First-principles data

Crystal  Symmetry  Case  Method  Remark  Cell volume per atom [Å³/atom]
La₂ScGaO₆  #12  -  r²SCAN+rVV10  -  12.4
LuCuCoP2  F222  -  r2SCAN  -  13.7
RbIBr₂ (rubidium dibromoiodide)  #166  uniaxial [0001] strain of +2.4%  PBEsol  -  53.1
C₁₄H₁₃ClN₂PdS  #2  -  r²SCAN+rVV10  -  10.3
In₂BAs₂Sb  #44  -  WC  -  24.2
Cs₃CuAgI  #123  superlattice with 1/1 periodicity  PBEsol  -  41.5
Ag₄SnBi  #216  -  r2SCAN  -  21.2
Nb₂MoAl  #131  -  r2SCAN  -  16.6
Ta₄W₂Mo₃  #164  -  r2SCAN  -  16.6
Pd₅In  #10  -  PBEsol  doubtful: it relaxed to a cell whose proportions differ from the given one's by over 8%  15.2
SrMgIn₂Zn₂  #164  -  HSE06  -  24.3
Y₁₁MnGa₂₀O₄₈  #5  -  r²SCANh  -  11.4
Ti₂NbSe₆  #148  -  rVV10  -  22.6
TiTa2C2  Immm  -  PET-OMAD-S (machine-learned potential)  -  12.4
LaAl₃Te₆  #14  -  r²SCAN+rVV10  -  33.1
Mo2CoB2  Immm  +0.5% biaxial strain in the (001) plane  PBEsol  -  10.1